Calculated properties

* ordered Ti1.5Hf1.5C2 (P3m1): HSE03 volume of the unit cell 138.5 Å³, number of atoms in the cell 10, volume per atom 13.85 Å³
* Pb2Si3C4Ge (I-4m2): r2SCAN volume of the unit cell 303.3 Å³, number of formula units Z 2
* cubic CaHfO3: AM05 volume of the unit cell 67.65 Å³, number of atoms in the cell 5
* Ti3TaFe (C2/m): r2SCAN volume of the unit cell 314.4 Å³, number of formula units Z 4, volume per atom 15.72 Å³
* UCuSb2 (P4/nmm): PBEsol volume of the unit cell 171.5 Å³, number of atoms in the cell 8
* Zn3CdSe4 (Amm2): HSE06 volume of the unit cell 413.3 Å³, number of formula units Z 2
* SrNiS3 (P63/mmc): PBEsol volume of the unit cell (Z = 2) 192.2 Å³, volume per atom 19.22 Å³
* UPd2Sn2 (I4/mmm): MACE-MPA-0 (machine-learned potential) (remark: doubtful: it relaxed to a cell whose proportions differ from the given one's by over 8%) volume of the unit cell (10 atoms) 222.1 Å³, volume per atom 22.21 Å³
* ordered Sn0.375Si0.625 (R3m): PBEsol volume of the unit cell (hexagonal axes) 602.4 Å³, number of atoms in the cell 24, volume per atom 25.10 Å³
* Hf4CoSi (P4/mcc): r2SCAN volume of the unit cell (Z = 2) 218.8 Å³
* Mn2Au4Pd3 (C2/m): HSE03 (remark: not the ground state) volume of the unit cell 294.3 Å³, number of atoms in the cell 18, volume per atom 16.35 Å³
* Zr4Si4Se3S (I4mm): LDA volume of the unit cell 416.1 Å³, number of formula units Z 2